Simulation summary

Calculations on monoclinic Au5In2Ga2 in #12 with r2SCAN (remark: elastically unstable) yield a stiffness coefficient c11 of 86.5 GPa, a stiffness coefficient c12 of 74.2 GPa, a stiffness coefficient c13 of 79.7 GPa, a stiffness coefficient c22 of 82.0 GPa, a stiffness coefficient c23 of 80.2 GPa and a stiffness coefficient c33 of 119 GPa.
With r2SCAN, we obtain for tetragonal Sc2MgIr5B2 in #127 a DOS at the Fermi level (SOC included) of 0.31 per eV per atom and an atomisation energy per atom including spin-orbit effects of 6.24 eV atom⁻¹.